Simulation summary

Task: estimate the r²SCAN result for Y2MgAg5 (space group I4/mmm, #139).
Answer: states at the Fermi level 0.45 per eV per atom

Task: estimate the r²SCAN result for AgAuSn4 (space group I-4m2).
Answer: states at the Fermi level 0.44 per eV per atom

Q: What does r2SCAN+rVV10 give for Na2Sn3Te6 (space group C2/m, #12)?
A: The states at the Fermi level is 0.40 per eV per atom.

Task: estimate the r2SCAN+rVV10 result for La4Bi2N2Se (space group C2/m).
Answer: states at the Fermi level 0.23 per eV per atom